First-principles data

HSE06 hybrid DFT gives a substitutionally disordered alloy of Cr0.062Pb0.938S (#225) a computed bandgap energy of 0.72 eV. HSE06 hybrid DFT gives Ag3BiO4 (Fmm2) a computed bandgap energy of 0.00 eV. HSE06 hybrid DFT predicts that C12H16Br2N4NiO4 (#14) has a computed bandgap energy of 3.94 eV. HSE06 hybrid DFT gives HfCu2TeSeS (#12) a computed bandgap energy of 0.98 eV. r2SCAN meta-GGA gives tetragonal ZrOS (#129) a computed bandgap energy of 1.19 eV. HSE06 hybrid DFT predicts that KGd(CO3)F2 (Fddd) has a computed bandgap energy of 6.82 eV. DFT-LDA predicts that Cd3MgS2Se2 (#166) has a computed bandgap energy of 0.00 eV. HSE06 hybrid DFT predicts that Na2CeF6 (P321) has a computed bandgap energy of 4.45 eV. HSE06 hybrid DFT predicts that Co2Sr3O5Cl2 (#44) has a computed bandgap energy of 2.65 eV. HSE06 hybrid DFT predicts that La2CuSnO6 (P21/m) has a computed bandgap energy of 3.30 eV. HSE06 hybrid DFT gives NiY6Se3S2 (#12) a computed bandgap energy of 0.00 eV. DFT (PBEsol) predicts that NbVHf2N4 (#156) (at the lattice parameters of Hf2TaNbN4) has a computed bandgap energy of 0.00 eV.